Computed values

When amorphous Ti84Pb8W8 oxide is calculated with r2SCAN+rVV10 (remark: a learned potential made the glass), the phonon entropy Sph (T = 300 K) is 2.23 k_B per atom and the ZPE is 72.9 meV atom⁻¹.
When melt-quenched amorphous 45.5HfO2–34.7ZrO2–12.6La2O3–7.2Al2O3 (mol%) is calculated with r2SCAN+rVV10 (remark: a learned potential made the glass), the phonon entropy Sph (T = 300 K) is 2.47 k_B per atom and the ZPE is 66.5 meV atom⁻¹.
We ran r2SCAN+rVV10 on melt-quenched amorphous 77SiO2–23ZnO (mol%) (remark: a learned potential made the glass; the cells have voids) and found that its phonon entropy Sph (T = 300 K) is 1.94 k_B per atom and its ZPE is 96.7 meV atom⁻¹.
We ran r2SCAN+rVV10 on melt-quenched amorphous 52.7Nb2O5–47.3TiO2 (mol%) (remark: a learned potential made the glass) and found that its phonon entropy Sph (T = 300 K) is 2.26 k_B per atom and its ZPE is 72.4 meV atom⁻¹.
When melt-quenched amorphous Sb16Te84 is calculated with r2SCAN+rVV10 (remark: a learned potential made the glass), the phonon entropy Sph (T = 300 K) is 6.24 k_B per atom and the ZPE is 15.9 meV atom⁻¹.
We ran r2SCAN+rVV10 on melt-quenched amorphous 50.5Al2O3–29.7Lu2O3–19.8SiO2 (mol%) (remark: a learned potential made the glass) and found that its phonon entropy Sph (T = 300 K) is 2.03 k_B per atom and its ZPE is 82.2 meV atom⁻¹.
When melt-quenched amorphous B45N45H10 (3.070 g/cc) is calculated with r2SCAN+rVV10 (remark: a learned potential made the glass; the glass is under strong stress), the phonon entropy Sph (T = 300 K) is 0.559 k_B per atom and the ZPE is 169 meV atom⁻¹.
We ran r2SCAN+rVV10 on melt-quenched amorphous 66.7SiO2–14.7B2O3–12Na2O–6.7Al2O3 (mol%) (remark: a learned potential made the glass) and found that its phonon entropy Sph (T = 300 K) is 1.86 k_B per atom and its ZPE is 103 meV atom⁻¹.
We ran r2SCAN+rVV10 on melt-quenched amorphous 95.8SiO2–4.2P2O5 (mol%) (remark: a learned potential made the glass) and found that its phonon entropy Sph (T = 300 K) is 1.71 k_B per atom and its ZPE is 105 meV atom⁻¹.
When amorphous Nb35Ti7Te58 oxide is calculated with r2SCAN+rVV10 (remark: a learned potential made the glass), the phonon entropy Sph (T = 300 K) is 2.59 k_B per atom and the ZPE is 66.7 meV atom⁻¹.
We ran r2SCAN+rVV10 on melt-quenched amorphous 76.5HfO2–23.5Al2O3 (mol%) (remark: a learned potential made the glass) and found that its phonon entropy Sph (T = 300 K) is 2.15 k_B per atom and its ZPE is 75.6 meV atom⁻¹.
We ran r2SCAN+rVV10 on melt-quenched amorphous 77.5SnO2–10.5SiO2–4.7Al2O3–7.3WO3 (mol%) (remark: a learned potential made the glass) and found that its phonon entropy Sph (T = 300 K) is 2.26 k_B per atom and its ZPE is 74.6 meV atom⁻¹.
We ran r2SCAN+rVV10 on amorphous AlPO4 (remark: a learned potential made the glass) and found that its phonon entropy Sph (T = 300 K) is 1.74 k_B per atom and its ZPE is 102 meV atom⁻¹.
When amorphous B50Si50 oxynitride with 10% N is calculated with r2SCAN+rVV10 (remark: a learned potential made the glass; the cells have voids), the phonon entropy Sph (T = 300 K) is 1.60 k_B per atom and the ZPE is 118 meV atom⁻¹.
We ran DFT-r2SCAN on a-Co78Ta11C6Mo5 (remark: a learned potential made the glass) and found that its phonon entropy Sph (T = 300 K) is 3.66 k_B per atom and its ZPE is 37.4 meV atom⁻¹.
When melt-quenched amorphous 42.1In2O3–16.7Ga2O3–25.4ZnO–15.9SnO2 (mol%) is calculated with r2SCAN+rVV10 (remark: a learned potential made the glass), the phonon entropy Sph (T = 300 K) is 2.61 k_B per atom and the ZPE is 62.8 meV atom⁻¹.
We ran r2SCAN+rVV10 on melt-quenched amorphous Si91N9 (2.351 g/cc) (remark: a learned potential made the glass) and found that its phonon entropy Sph (T = 300 K) is 2.36 k_B per atom and its ZPE is 63.7 meV atom⁻¹.
When melt-quenched amorphous Sn11Te89 is calculated with r2SCAN+rVV10 (remark: a learned potential made the glass), the phonon entropy Sph (T = 300 K) is 6.24 k_B per atom and the ZPE is 15.7 meV atom⁻¹.
We ran r2SCAN+rVV10 on amorphous Zn53Sn38Ga9 oxide (remark: a learned potential made the glass) and found that its phonon entropy Sph (T = 300 K) is 2.59 k_B per atom and its ZPE is 63.6 meV atom⁻¹.
When a-Fe72B17Zr11 is calculated with DFT-r2SCAN (remark: a learned potential made the glass), the phonon entropy Sph (T = 300 K) is 3.24 k_B per atom and the ZPE is 44.9 meV atom⁻¹.
When melt-quenched amorphous Al0.8Si0.2O0.64N0.64 is calculated with r2SCAN+rVV10 (remark: a learned potential made the glass), the phonon entropy Sph (T = 300 K) is 1.46 k_B per atom and the ZPE is 96.6 meV atom⁻¹.
When amorphous Hf93Si7 oxide is calculated with r2SCAN+rVV10 (remark: a learned potential made the glass), the phonon entropy Sph (T = 300 K) is 2.42 k_B per atom and the ZPE is 69.9 meV atom⁻¹.
When amorphous Co49Fe23Ta15Nb13 is calculated with DFT-r2SCAN (remark: a learned potential made the glass; some cells are partly ordered), the phonon entropy Sph (T = 300 K) is 3.90 k_B per atom and the ZPE is 33.0 meV atom⁻¹.
We ran r2SCAN+rVV10 on melt-quenched amorphous In15Se77Te8 (remark: a learned potential made the glass) and found that its phonon entropy Sph (T = 300 K) is 5.35 k_B per atom and its ZPE is 22.9 meV atom⁻¹.